First-principles data

[r²SCAN with HSE06 band edges] CsCdP3O9 (Pnma), Cd vacancy, in the growth that favours it most (remark: further charges may be stable): formation energy with Fermi level at valence band top (charge -1) = 5.10 eV, formation energy with Fermi level at valence band top (charge -2) = 7.89 eV
[r²SCAN with HSE06 band edges] SmSeO3Cl (Pnma), vacancy on the Cl sublattice, chemical potentials set by the host's decomposition products (remark: further charges may be stable): formation energy with Fermi level at valence band top (charge +1) = -1.14 eV
[r²SCAN with HSE06 band edges] Ge3O4 (P4_2/mbc), H interstitial, growth conditions giving the lowest defect formation energy: formation energy with Fermi level at valence band top (charge +1) = -0.11 eV, formation energy with Fermi level at valence band top (charge 0) = 2.21 eV, formation energy with Fermi level at valence band top (charge -1) = 3.73 eV
[r²SCAN with HSE06 band edges] Cu3PSe4 (Pmn21), Se vacancy, site 4b at 0.24 0.66 0.62, in the growth that favours it most (remark: further charges may be stable): formation energy with Fermi level at valence band top (charge 0) = 1.23 eV
[r²SCAN with HSE06 band edges] Cu6Hg3As4S12 (R3), Ge on As's site, site 3a at 0 0 0.31, in the growth that favours it most: formation energy with Fermi level at valence band top (charge 0) = 1.05 eV, formation energy with Fermi level at valence band top (charge -1) = 1.09 eV
[r²SCAN with HSE06 band edges] GaBi25O39 (P1), vacancy on the O sublattice, Wyckoff site 1a, (x, y, z) = (0.97, 0.59, 0.1), atomic chemical potentials minimizing the defect formation energy (remark: further charges may be stable): formation energy with Fermi level at valence band top (charge +2) = -3.18 eV, formation energy with Fermi level at valence band top (charge +1) = -0.24 eV, formation energy with Fermi level at valence band top (charge 0) = 2.06 eV
[r²SCAN with HSE06 band edges] GaCa6N5 (P6_3/mcm), Ga-on-Ca antisite, growth conditions giving the lowest defect formation energy: formation energy with Fermi level at valence band top (charge +1) = -0.54 eV, formation energy with Fermi level at valence band top (charge 0) = 1.07 eV, formation energy with Fermi level at valence band top (charge -1) = 3.36 eV
[r²SCAN with HSE06 band edges] Cu2ZnSnSe4 (I-42m), V on Sn's site, in the growth that favours it most: formation energy with Fermi level at valence band top (charge +1) = 1.29 eV, formation energy with Fermi level at valence band top (charge 0) = 1.21 eV, formation energy with Fermi level at valence band top (charge -1) = 1.84 eV